Computed values

| Compound | Space group | System | Theory | Remark | Result |
|---|---|---|---|---|---|
| fluoborite (Mg₃BO₃F₃) | - | O vacancy (V_O) | r2SCAN with HSE06 band edges | further charges may be stable | (-/2-) double acceptor level above the valence band 7.02 eV; (-/2-) double acceptor level below the conduction band 0.57 eV |
| Hf₅BiSi₅BO₂₄ | #44 | (100) face | r2SCAN+rVV10 | - | semilocal ionisation potential IP = E_vac − EV 7.81 eV; surface EA (semi-local DFT) 6.38 eV |
| SnPt₉Mn₂ | #123 | - | PBEsol+DMFT | - | maximum long-time d-shell magnetic moment in the paramagnetic phase 3.960 Bohr magnetons; max. d-shell μ_inst 4.060 Bohr magnetons |
| Ga₂HgSe₂ | #166 | - | r2SCAN+rVV10 | - | mean Bader charge on mercury atoms 0.01 e; mean Bader charge on gallium atoms 0.73 e; mean Bader charge on selenium atoms -0.73 e |
| InIrSc | #189 | - | r2SCAN | - | number of electrons in occupied 5p states per In atom 2.3; occupied In 5p band center relative to the Fermi level -3.04 eV |
| tetragonal PbTiO₃(100)/NaTmS₂(10-14) junction | - | - | r2SCAN+rVV10 | - | separation work 1.71 J m⁻²; minimum interfacial distance 2.38 Å; interfacial dipole energy -0.505 eV |
| Ni₃VTi₄ | #123 | - | r2SCAN | - | vanadium electric field gradient (Vzz) 4.41 ×10²¹ V/m²; asymmetry parameter η of the V EFG tensor 0.00; absolute value of the nuclear quadrupole coupling constant of vanadium 5.54 MHz; V NQR frequency ν_NQR (highest line) 1.19 MHz |
| ZrBaS₃ | #194 | - | r2SCAN+rVV10 | - | shortest Zr–S distance 2.55 Å; shortest Ba–S distance 3.43 Å |